Computed values

r2SCAN+rVV10 predicts that Rb2AuI (space group R-3m) has a computed direct band gap of 3.29 eV and a computed band gap with SOC of 3.15 eV. HSE06 predicts that AgZnInTe₃ (space group C222₁, no. 20) has a computed direct band gap of 1.27 eV. PBE+D3 predicts that KNb₃O₈ (space group Cmcm, no. 63) has a computed direct band gap of 2.78 eV. HSE06 predicts that Bi₂TiO₅ (space group Cmc2₁, no. 36) has a computed direct band gap of 3.88 eV. r2SCAN+rVV10 predicts that Mg3GeI8 (space group R-3m) has a computed direct band gap of 3.00 eV and a computed band gap with SOC of 2.67 eV. HSE06 gives CsBe₂TiF₈ (space group P1̄, no. 2) a computed direct band gap of 3.44 eV. HSE06 gives C₁₀H₁₂Br₄O (space group P2₁, no. 4) a computed direct band gap of 4.60 eV and a computed band gap with SOC of 4.44 eV. HSE06 predicts that Cs₂KF₃ (space group Immm, no. 71) has a computed direct band gap of 7.40 eV and a computed band gap with SOC of 7.39 eV. HSE06 gives CsOsCl₆ (space group R3̄m, no. 166) a computed direct band gap of 2.29 eV. HSE06 predicts that Ca₂Ti₃O₈ (space group C2/m, no. 12) has a computed direct band gap of 4.63 eV and a computed band gap with SOC of 4.42 eV. HSE06 gives InCrCl₂F (space group P4/mmm, no. 123) a computed direct band gap of 2.28 eV. HSE06 predicts that Ba₃PbTa₂O₉ (space group P3̄m1, no. 164) has a computed direct band gap of 3.78 eV, a computed band gap with SOC of 3.45 eV and a computed direct band gap with SOC of 3.64 eV.